| formula | space group | functional | At 6p orbital occupancy per atom | occupied At 6p band center relative to the valence band maximum [eV] | O 2p orbital occupancy per atom | occupied O 2p band center relative to the valence band maximum [eV] |
|---|---|---|---|---|---|---|
| monoclinic BeAt2O6 | #4 | r2SCAN | 2.0 | -4.94 | 4.9 | -2.20 |